Simulation summary

According to r²SCAN+rVV10, RbNaZn2Sb2 (space group No. 164) has a quadrupole coupling size (Na) of 0.111 MHz, a highest NQR line (Na) of 0.056 MHz, a field gradient Vzz (Zn) of 11.1 ×10²¹ V/m², a field gradient's asymmetry (Zn) of 0.00, a quadrupole coupling size (Zn) of 32.6 MHz and a highest NQR line (Zn) of 9.78 MHz.
According to r²SCAN+rVV10, Li2InAlTe4 (space group No. 82) has a gap slope with pressure of -22.5 meV/GPa, a calculated gap slope with log volume of 0.66 eV, a calculated least direct gap slope with log volume of -2.17 eV and a hydrostatic bulk modulus of 29.6 GPa.